Crystal	Symmetry	Method	Remark	Result
In2GaAlO6	P-6m2	SevenNet-l3i5 (machine-learned potential)	-	volume of the unit cell 116.3 Å³; number of atoms in the cell 10
ZrSi3O8	Pm	PBE	-	volume of the unit cell 171.0 Å³; number of atoms in the cell 12
Zn$_2$SnGeO$_6$	R3, no. 146	PBE	-	unit cell volume (hexagonal axes, 30 atoms) 337.2 Å³
SrFeO$_4$ (strontium iron oxide)	I4$_1$/a, no. 88	r2SCAN	-	unit cell volume 329.8 Å³; number of atoms in the cell 24; volume per atom 13.74 Å³
Mg$_3$Pb$_5$O$_8$ (magnesium lead oxide)	Imm2, no. 44	vdW-DF-C09	doubtful: it relaxed to a cell whose proportions differ from the given one's by over 8%	volume of the unit cell 576.8 Å³; number of atoms in the cell 32
WO$_3$ (tungsten oxide)	P6/mmm, no. 191	PBEsol	-	unit cell volume 42.63 Å³; number of atoms in the cell 4
Sc2AgGa	Fm-3m	r2SCAN	-	volume of the conventional unit cell 310.4 Å³; number of formula units Z 4
Pb$_3$TeO$_4$I$_2$	Amm2, no. 38	MS-B86bl	-	cell volume V 468.6 Å³; number of atoms in the cell 20; volume per atom 23.43 Å³
scheelite-type TlReO$_4$	-	r²SCAN+rVV10	-	unit cell volume (Z = 4) 420.2 Å³
Sc-Pd-Zn compound Sc$_4$PdZn$_3$	P4/mmm, no. 123	r2SCAN	-	volume of the unit cell 146.5 Å³; number of formula units Z 1
In$_3$AsSb$_2$	I$\bar{4}$m2, no. 119	PBE	-	unit cell volume 409.8 Å³; number of atoms in the cell 12
Ca-Pa-Ir compound Ca$_2$PaIr$_2$	C2/c, no. 15	r2SCAN	-	unit-cell volume 501.0 Å³; number of atoms in the cell 20
RuW3CN3	P-6m2	r2SCAN	-	volume of the conventional unit cell 81.26 Å³; number of formula units Z 1
Be4B	P4/nmm	r2SCAN	-	unit-cell volume (10 atoms) 78.50 Å³
CaBi$_2$ZrS$_6$ (calcium bismuth zirconium sulfide)	C2/c, no. 15	r2SCAN	-	conventional cell volume (80 atoms) 2190 Å³
W	I4/mmm, no. 139	BLYP	-	unit cell volume (2 atoms) 34.13 Å³